Calculated properties

r²SCAN run on Ta2W2Co (space group I4/mmm) (remark: not the ground state) finished: formation enthalpy = -0.10 eV per atom
r²SCAN run on BaCu5As3 (space group Cmcm) finished: formation enthalpy = -0.36 eV per atom
PBEsol run on Al2Cu4TiHf (space group No. 187) finished: formation enthalpy = -0.31 eV per atom
r2SCAN+rVV10 run on Pb0.867Cu0.133S (space group No. 225), randomly substituted solid solution (remark: The cell didn't keep the structure that is given, since its atoms moved up to 1.4 Å from their sites, so its values are those of a distorted form) finished: formation enthalpy = -0.55 eV per atom
PET-OMat-S (machine-learned potential) run on Ni7Fe (space group No. 187) finished: formation enthalpy = -0.02 eV per atom
r2SCAN+rVV10 run on Mo3Se2S4 (space group No. 156) finished: formation enthalpy = -0.89 eV per atom
r²SCAN run on MoTiAgO6 (space group No. 1) finished: formation enthalpy = -2.01 eV per atom
r²SCAN run on Zn5CuTi4 (space group No. 123) finished: formation enthalpy = -0.23 eV per atom
r²SCAN run on NbTaZr2Pb2Tl2O12 (space group No. 6) finished: formation enthalpy = -2.55 eV per atom
r²SCAN run on NbNi2Se3 (space group P21/m) finished: formation enthalpy = -0.64 eV per atom
r²SCAN run on AuYO3 (space group No. 11) finished: formation enthalpy = -2.07 eV per atom
r²SCAN run on Sc2PtSi2 (space group P4/mbm) finished: formation enthalpy = -1.12 eV per atom
r2SCAN+SOC run on HfZr2TiN4 (space group Pmm2) (remark: doubtful: it includes the strain energy of another functional's geometry) finished: formation enthalpy = -1.90 eV per atom
PET-MAD-S 1.6+D3(BJ) (machine-learned potential) run on Cd2Hg3Se5 (space group R3m) finished: formation enthalpy = -0.44 eV per atom
HSE06 run on CsRbAgBi (space group Amm2) finished: formation enthalpy = -0.38 eV per atom
PET-OMat-S (machine-learned potential) run on RhCoTa10 (space group No. 139) finished: formation enthalpy = -0.11 eV per atom
r2SCAN+rVV10 run on Ge13As4Te2 (space group No. 227) finished: formation enthalpy = 0.10 eV per atom
r²SCAN run on AlLa4SbSe2 (space group No. 10) finished: formation enthalpy = -1.54 eV per atom
r²SCAN run on ZnHg2S2Se (space group Cmc21) finished: formation enthalpy = -0.44 eV per atom
r²SCAN run on Ta3Nb4C2N5 (space group R3m) finished: formation enthalpy = -1.02 eV per atom
PBEsol+D3(BJ) run on InHgBa (space group No. 194) (remark: doubtful: it includes the strain energy of another functional's geometry) finished: formation enthalpy = -0.49 eV per atom
HSE06 run on InMg3P3 (space group No. 160) finished: formation enthalpy = -0.59 eV per atom
PET-OMAD-S (machine-learned potential) run on La2AgSi2 (space group C2/m) finished: formation enthalpy = -0.68 eV per atom
r²SCAN run on TaInSr2O6 (space group No. 225) finished: formation enthalpy = -2.94 eV per atom
r2SCAN+U run on LaCu3Rh4O12 (space group Im-3) finished: formation enthalpy = -1.33 eV per atom
PBEsol run on AlPdRuMn (space group No. 216) (remark: not the ground state) finished: formation enthalpy = -0.40 eV per atom
PET-OMat-S (machine-learned potential) run on Nb2TaC2 (space group No. 127) finished: formation enthalpy = -0.17 eV per atom
r²SCAN run on RuErSi (space group No. 62) finished: formation enthalpy = -0.92 eV per atom
r2SCAN+U+rVV10 run on V3WO20P4 (space group No. 3) finished: formation enthalpy = -2.37 eV per atom
PBEsol run on Al2AgZr (space group No. 123) finished: formation enthalpy = -0.41 eV per atom
PBEsol+D3(BJ) run on MgCd4STe4 (space group No. 160) (remark: doubtful: it includes the strain energy of another functional's geometry) finished: formation enthalpy = -0.40 eV per atom
SevenNet-0 (machine-learned potential) run on ordered BeSe0.5S0.5 (space group No. 115) finished: formation enthalpy = -0.93 eV per atom